First-principles data

## W5GeSi9 (space group I4mm), Nb substituting for W (site 1 of 5), 5% Nb
DFT (PBEsol) results
density of states within about 0.4 eV of the Fermi energy: 0.166 states/eV per atom

## Co$_3$CuSe$_4$S$_4$ (space group C2/m)
DFT-LDA results
density of states within about 0.4 eV of the Fermi energy: 0.653 states/eV per atom

## Co (space group Fm-3m), Zr substituting for Co, 1 in 27
r2SCAN meta-GGA results
density of states within about 0.4 eV of the Fermi energy: 0.781 states/eV per atom
degree of spin polarisation around E$_F$: -68.01 %
largest atomic spin magnetic moment: 1.914 Bohr magnetons

## Co2Cu5Ni5 (space group C2/m)
DFT (PBEsol) results
remark: doubtful: the average over energy may be far from the value at the Fermi level itself, and can even change the other way
density of states within about 0.4 eV of the Fermi energy: 1.090 states/eV per atom

## La$_4$MgAgPb$_2$ (space group P4/mmm), 1/1 superlattice
r2SCAN meta-GGA results
density of states within about 0.4 eV of the Fermi energy: 0.822 states/eV per atom

## Mn$_2$Pd$_4$InSn (space group R$\bar{3}$m), AFM stacking of FM (10$\bar{1}$0) layers
vdW-DF-cx results
density of states within about 0.4 eV of the Fermi energy: 0.529 states/eV per atom
largest atomic spin magnetic moment: 4.058 Bohr magnetons

## LaCo$_2$BP (space group I4mm), neutral P on the B site (P$_{B}$), periodic cell with 25 atoms
HSE06 hybrid DFT results
density of states within about 0.4 eV of the Fermi energy: 0.329 states/eV per atom

## Mo$_{10}$B$_4$AsP (space group I422), -2% [100] uniaxial strain
r2SCAN+D3(BJ) results
density of states within about 0.4 eV of the Fermi energy: 0.609 states/eV per atom
energy relative to the unstrained structure: 5.462 meV/atom
uniaxial stress σ (positive in tension): -7.129 GPa

## SrRhGeSi$_2$ (space group I4mm), neutral Rh-site vacancy (V$_{Rh}$), periodic cell with 25 atoms
HSE12 results
density of states within about 0.4 eV of the Fermi energy: 0.293 states/eV per atom

## TaWS$_2$Se$_2$ (space group P3m1), Mo dopant on a W site (Mo$_{W}$), substitution level 1/4
r2SCAN+D3(BJ) results
density of states within about 0.4 eV of the Fermi energy: 0.348 states/eV per atom

## Y7In2Se3 (space group C2/m), +1.5% biaxial strain in the (001) plane
DFT-LDA results
remark: doubtful: the average over energy may be far from the value at the Fermi level itself, and can even change the other way
density of states within about 0.4 eV of the Fermi energy: 0.887 states/eV per atom

## Ti$_8$Mn$_3$Ag (space group P4/mmm)
WC results
density of states within about 0.4 eV of the Fermi energy: 1.234 states/eV per atom

## Ni$_2$Ge (space group P6$_3$/mmc), Bi dopant on a Ge site (Bi$_{Ge}$), substitution level 1/12
TM results
density of states within about 0.4 eV of the Fermi energy: 0.591 states/eV per atom

## ZrPtSe$_2$Te$_2$ (space group P3m1)
rev-vdW-DF2 results
density of states within about 0.4 eV of the Fermi energy: 0.331 states/eV per atom

## LiFePb$_2$O$_6$ (space group R3)
r2SCAN meta-GGA results
remark: doubtful: the cells may be in different spin or electronic states, so their differences needn't come from the stated change
density of states within about 0.4 eV of the Fermi energy: 0.114 states/eV per atom
degree of spin polarisation around E$_F$: 98.27 %
largest atomic spin magnetic moment: 3.972 Bohr magnetons

## ZrMo$_3$Se$_2$Te$_6$ (space group P3m1)
vdW-DF2 results
density of states within about 0.4 eV of the Fermi energy: 0.324 states/eV per atom